Computed values

formula; symmetry; method; r2SCAN-calculated gap including spin-orbit effects [eV]
calcium vanadate fluorapatite (Ca5V3O12F); -; r2SCAN+SOC; 4.30
Sr2ZnPoO6; C2/m; r2SCAN+SOC; 0.87
K3CdCl5; I4/mcm; r2SCAN+SOC; 3.93
RbTlMo2O8; P-3m1; r2SCAN+SOC; 3.67
Ca2BiF; P4/nmm; r2SCAN+SOC; 0.55
Ag2Co2GeO6; C2/m; r2SCAN+SOC; 1.53
LiBiMgO4; Imma; r2SCAN+SOC; 1.80
Rb2ThCl8; C2/m; r2SCAN+SOC; 3.20